Computed values

rhombohedral Hf₂GeTe₂ (#160) | r²SCAN+rVV10 | conventional cell volume (hexagonal axes, Z = 3): 396.8 Å³ | volume per atom: 26.45 Å³
monoclinic Na₂(OH)₂·3H₂O (#8) | r²SCAN+rVV10 | conventional cell volume: 249.3 Å³ | number of atoms in the cell: 30